crystal; space group; method; remark; result
lithium dititanate; C2/m, monoclinic; r2SCAN; -; "unit cell volume 354.2 Å³; number of formula units Z 4"
Al1 Hf1 Mg1 N4 Sc1; P2/m, monoclinic; MS0; -; "unit cell volume (Z = 1) 83.20 Å³; volume per atom 10.40 Å³"
Ge6 Hg1 In14 S28; P-1, triclinic; r2SCANh; -; unit cell volume (Z = 1) 1148 Å³
lead(II) fluoride; P2_12_12_1, orthorhombic; PBEsol; -; "unit cell volume (Z = 4) 212.5 Å³; volume per atom 17.71 Å³"
Ga2 S1 Sn1; I-42d, tetragonal; PET-MAD-S 1.6 (machine-learned potential); -; "unit cell volume 403.1 Å³; number of atoms in the cell 16"
As1 Cd1 Cs2 K2 P1; R3m, rhombohedral; PET-OMAD-S (machine-learned potential); -; "unit cell volume (hexagonal axes) 851.5 Å³; number of atoms in the cell 21"
Cr2 Hf1 N4 Ti1; P2/m, monoclinic; PBE; -; "unit cell volume (8 atoms) 77.94 Å³; volume per atom 9.743 Å³"
Ag3 Ba1 Ca1; Cmcm, orthorhombic; r2SCAN; -; "unit cell volume 571.2 Å³; number of atoms in the cell 20"
Hf1 Ir1; P31m, trigonal; r2SCAN; -; unit cell volume (18 atoms) 317.2 Å³
calcium titanate; R-3, rhombohedral; r2SCAN+D3(BJ)-ATM; -; unit cell volume (hexagonal axes, Z = 6) 360.1 Å³
Cu5ScO4; Immm; r2SCAN; -; unit cell volume (20 atoms) 240.4 Å³
O3 Sr1; P-42_1m, tetragonal; PBEsol; -; unit cell volume (8 atoms) 97.92 Å³
C4 Co1 Sc3; Immm, orthorhombic; r2SCAN; -; unit cell volume (16 atoms) 176.5 Å³
Pb7 Si1; R3m, rhombohedral; HSE06; -; "unit cell volume (hexagonal axes) 927.5 Å³; number of atoms in the cell 24"
Ru1 Ti3; Pm-3n, cubic; r2SCAN; -; "unit cell volume 125.0 Å³; number of formula units Z 2"
ferroelectric lithium tantalate; R3c, rhombohedral; LDA; -; "unit cell volume (hexagonal axes, Z = 6) 304.9 Å³; volume per atom 10.16 Å³"
K1 Sb1 Te2; C2/c, monoclinic; PET-MAD-S 1.6 (machine-learned potential); -; "unit cell volume (Z = 4) 652.7 Å³; volume per atom 40.79 Å³"
Co2 Ga3 Mn1; P-3m1, trigonal; r2SCAN; -; "unit cell volume 74.88 Å³; number of atoms in the cell 6"
Fe1 Nb1 Pd1 Pt1; I-4m2, tetragonal; PET-OMat-S (machine-learned potential); -; "unit cell volume 120.9 Å³; number of atoms in the cell 8"
discandium carbide; Pnnm, orthorhombic; MACE-MPA-0 (machine-learned potential); doubtful; "unit cell volume 100.8 Å³; number of atoms in the cell 6; volume per atom 16.79 Å³"
In1 Ni2 Sb1; Pmn2_1, orthorhombic; RPBE; -; "unit cell volume 139.4 Å³; number of atoms in the cell 8"
Ca3 Cr1 O4; Pmmm, orthorhombic; r2SCAN; -; unit cell volume (Z = 2) 209.8 Å³
Cu1 Ni1 Pt1 Ta1; I-4m2, tetragonal; r2SCAN; -; "unit cell volume 109.0 Å³; number of formula units Z 2; volume per atom 13.62 Å³"
Bi1 Mo1 P3 W1; Cm, monoclinic; r2SCAN; -; "unit cell volume 204.5 Å³; number of formula units Z 2; volume per atom 17.04 Å³"
TaCo2P; I41/amd; PBE; -; unit cell volume (32 atoms) 392.3 Å³
C1 Cd1 F1 K1 O3; P-6m2, hexagonal; r2SCAN; -; unit cell volume (Z = 1) 97.44 Å³
PbSrTiZrO6; F-43m; PBE; -; "unit cell volume (Z = 4) 535.6 Å³; volume per atom 13.39 Å³"
Cd3 Hg1 S1 Te3; P3m1, trigonal; SOGGA11-X; -; "unit cell volume 266.7 Å³; number of atoms in the cell 8"
CaHfO3; R3c; r2SCAN0; -; "unit cell volume (hexagonal axes) 386.4 Å³; number of formula units Z 6; volume per atom 12.88 Å³"
Ca1 O6 Pb1 Zr2; Imm2, orthorhombic; r2SCAN; -; "unit cell volume 272.3 Å³; number of atoms in the cell 20; volume per atom 13.62 Å³"
GeZrO3; Amm2; PBE; -; "unit cell volume 145.5 Å³; number of formula units Z 2; volume per atom 14.55 Å³"
AgSn5Sb3P; R3m; r2SCAN+rVV10; -; "unit cell volume (hexagonal axes) 787.2 Å³; number of formula units Z 3"